Simulation summary

[PBE+U] RbKVF6 in P21: cell volume V (Z = 2) = 307.3 Å³